DFT results

Crystal & Space group & Theory & Result \\
\hline
BaPd2Si & #194 & r2SCAN & principal component of the electric field gradient at the barium site -18.6 ×10²¹ V/m²; asymmetry parameter η of the Ba EFG tensor 0.00; abs(CQ) for Ba 106 MHz; highest zero-field quadrupole resonance frequency of the Ba nuclei 53.0 MHz; principal component of the electric field gradient at the palladium site 9.96 ×10²¹ V/m²; asymmetry parameter η of the Pd EFG tensor 0.00 \\
BaCrLa2O5 & #71 & r²SCAN+U & principal component of the electric field gradient at the barium site -7.35 ×10²¹ V/m²; asymmetry parameter η of the Ba EFG tensor 0.73; abs(CQ) for Ba 42.0 MHz; highest zero-field quadrupole resonance frequency of the Ba nuclei 22.7 MHz; principal component of the electric field gradient at the lanthanum site -9.07 ×10²¹ V/m²; asymmetry parameter η of the La EFG tensor 0.84 \\
Au4CuZn3 & #139 & r2SCAN & principal component of the electric field gradient at the copper site 0.10 ×10²¹ V/m²; asymmetry parameter η of the Cu EFG tensor 0.00; abs(CQ) for Cu 0.519 MHz; highest zero-field quadrupole resonance frequency of the Cu nuclei 0.260 MHz \\
KTe5TiU & #51 & r²SCAN+rVV10 & principal component of the electric field gradient at the potassium site -0.31 ×10²¹ V/m²; asymmetry parameter η of the K EFG tensor 0.95; abs(CQ) for K 0.458 MHz; highest zero-field quadrupole resonance frequency of the K nuclei 0.261 MHz; principal component of the electric field gradient at the titanium site -2.87 ×10²¹ V/m²; asymmetry parameter η of the Ti EFG tensor 0.10 \\
Br3INb & #71 & r²SCAN+rVV10 & principal component of the electric field gradient at the niobium site 1.26 ×10²¹ V/m²; asymmetry parameter η of the Nb EFG tensor 0.02; abs(CQ) for Nb 9.76 MHz; highest zero-field quadrupole resonance frequency of the Nb nuclei 1.63 MHz; principal component of the electric field gradient at the iodine site -42.0 ×10²¹ V/m²; asymmetry parameter η of the I EFG tensor 0.32 \\
CoLiO9P3 & #19 & r²SCAN+U & principal component of the electric field gradient at the lithium site 0.104 ×10²¹ V/m²; asymmetry parameter η of the Li EFG tensor 0.62; abs(CQ) for Li 0.101 MHz; highest zero-field quadrupole resonance frequency of the Li nuclei 0.053 MHz; principal component of the electric field gradient at the cobalt site 9.54 ×10²¹ V/m²; asymmetry parameter η of the Co EFG tensor 0.11 \\
Ga2Mn6Sn4Tm & #191 & r2SCAN & principal component of the electric field gradient at the manganese site -4.31 ×10²¹ V/m²; asymmetry parameter η of the Mn EFG tensor 0.45; abs(CQ) for Mn 34.4 MHz; highest zero-field quadrupole resonance frequency of the Mn nuclei 9.95 MHz; principal component of the electric field gradient at the gallium site -8.53 ×10²¹ V/m²; asymmetry parameter η of the Ga EFG tensor 0.39 \\
F12GeTe2 & #58 & r2SCAN & principal component of the electric field gradient at the germanium site -0.42 ×10²¹ V/m²; asymmetry parameter η of the Ge EFG tensor 0.70; abs(CQ) for Ge 1.99 MHz; highest zero-field quadrupole resonance frequency of the Ge nuclei 0.318 MHz; principal component of the electric field gradient at the tellurium site -50.8 ×10²¹ V/m²; asymmetry parameter η of the Te EFG tensor 0.05 \\
C7H9LiO9S & #2 & r²SCAN+rVV10 & principal component of the electric field gradient at the lithium site 0.051 ×10²¹ V/m²; asymmetry parameter η of the Li EFG tensor 0.30; abs(CQ) for Li 0.049 MHz; highest zero-field quadrupole resonance frequency of the Li nuclei 0.025 MHz; principal component of the electric field gradient at the sulfur site -1.93 ×10²¹ V/m²; asymmetry parameter η of the S EFG tensor 0.13 \\
Ca2Pd3Sr2 & #12 & r2SCAN & principal component of the electric field gradient at the strontium site 4.90 ×10²¹ V/m²; asymmetry parameter η of the Sr EFG tensor 0.30; abs(CQ) for Sr 36.1 MHz; highest zero-field quadrupole resonance frequency of the Sr nuclei 5.97 MHz; principal component of the electric field gradient at the calcium site -3.06 ×10²¹ V/m²; asymmetry parameter η of the Ca EFG tensor 0.25 \\
Mn3P2Rh & #26 & r2SCAN & principal component of the electric field gradient at the rhodium site 1.85 ×10²¹ V/m²; asymmetry parameter η of the Rh EFG tensor 0.73 \\
La4GaSiN & Cmcm & r2SCAN & principal component of the electric field gradient at the gallium site -0.68 ×10²¹ V/m²; asymmetry parameter η of the Ga EFG tensor 0.34; abs(CQ) for Ga 2.80 MHz; highest zero-field quadrupole resonance frequency of the Ga nuclei 1.42 MHz; principal component of the electric field gradient at the silicon site -2.84 ×10²¹ V/m²; asymmetry parameter η of the Si EFG tensor 0.23 \\
Bi2SiO5 & Pnma & r2SCAN & principal component of the electric field gradient at the silicon site 6.67 ×10²¹ V/m²; asymmetry parameter η of the Si EFG tensor 0.16 \\
Rh3SbZn3 & #166 & r2SCAN & principal component of the electric field gradient at the antimony site 8.51 ×10²¹ V/m²; asymmetry parameter η of the Sb EFG tensor 0.00; abs(CQ) for Sb 112 MHz; highest zero-field quadrupole resonance frequency of the Sb nuclei 33.5 MHz \\
ZnPdF5 & C2/c & r2SCAN & principal component of the electric field gradient at the zinc site -2.87 ×10²¹ V/m²; asymmetry parameter η of the Zn EFG tensor 0.76; abs(CQ) for Zn 8.48 MHz; highest zero-field quadrupole resonance frequency of the Zn nuclei 2.33 MHz \\
double perovskite CeCl6Cs2Na & - & r²SCAN+U & principal component of the electric field gradient at the cesium site 0.00 ×10²¹ V/m²; principal component of the electric field gradient at the sodium site 0.00 ×10²¹ V/m²; principal component of the electric field gradient at the cerium site 0.00 ×10²¹ V/m²; principal component of the electric field gradient at the chlorine site 2.05 ×10²¹ V/m²; asymmetry parameter η of the Cl EFG tensor 0.00; abs(CQ) for Cl 4.06 MHz \\
IrNb2Pd & #123 & r2SCAN & principal component of the electric field gradient at the niobium site 2.14 ×10²¹ V/m²; abs(CQ) for Nb 16.6 MHz; highest zero-field quadrupole resonance frequency of the Nb nuclei 2.75 MHz; principal component of the electric field gradient at the palladium site -0.72 ×10²¹ V/m²; asymmetry parameter η of the Pd EFG tensor 0.00 \\
AlC3Th3 & #123 & r2SCAN & principal component of the electric field gradient at the aluminum site -4.56 ×10²¹ V/m²; asymmetry parameter η of the Al EFG tensor 0.00; abs(CQ) for Al 16.2 MHz; highest zero-field quadrupole resonance frequency of the Al nuclei 4.85 MHz \\
C6H4Cl2N2NiO & #13 & r²SCAN+rVV10 & principal component of the electric field gradient at the chlorine site -10.6 ×10²¹ V/m²; asymmetry parameter η of the Cl EFG tensor 0.36; abs(CQ) for Cl 20.9 MHz; highest zero-field quadrupole resonance frequency of the Cl nuclei 10.7 MHz \\
thenardite-type Cd2O4Si & - & r2SCAN & principal component of the electric field gradient at the cadmium site -13.0 ×10²¹ V/m²; asymmetry parameter η of the Cd EFG tensor 0.58; principal component of the electric field gradient at the silicon site 1.30 ×10²¹ V/m²; asymmetry parameter η of the Si EFG tensor 0.87; principal component of the electric field gradient at the oxygen site -4.45 ×10²¹ V/m²; asymmetry parameter η of the O EFG tensor 0.54 \\
LaSbO2Se & Cmcm & r2SCAN & principal component of the electric field gradient at the lanthanum site 4.38 ×10²¹ V/m²; asymmetry parameter η of the La EFG tensor 0.29; abs(CQ) for La 21.8 MHz; highest zero-field quadrupole resonance frequency of the La nuclei 4.64 MHz; principal component of the electric field gradient at the antimony site -23.5 ×10²¹ V/m²; asymmetry parameter η of the Sb EFG tensor 0.11 \\
Ir2Ni8Zn & #12 & r2SCAN & principal component of the electric field gradient at the zinc site -0.80 ×10²¹ V/m²; asymmetry parameter η of the Zn EFG tensor 0.22; abs(CQ) for Zn 2.35 MHz; highest zero-field quadrupole resonance frequency of the Zn nuclei 0.698 MHz \\
C2H6Br3InSe & Pnma & r²SCAN+rVV10 & principal component of the electric field gradient at the selenium site -29.5 ×10²¹ V/m²; asymmetry parameter η of the Se EFG tensor 0.69 \\
Al2Ca5 & #72 & r2SCAN & principal component of the electric field gradient at the aluminum site 0.22 ×10²¹ V/m²; asymmetry parameter η of the Al EFG tensor 0.48; abs(CQ) for Al 0.775 MHz; highest zero-field quadrupole resonance frequency of the Al nuclei 0.223 MHz \\